SbIO6 (R3) was studied in r2SCAN+rVV10, where its net magnetic moment μ equals 0.00 μ_B/atom.
Within MACE-MPA-0+D3(BJ) (machine-learned potential), a 2D form of 3R-molybdenum(IV) selenide (3L) is found to have a cleavage energy of 0.52 J/m².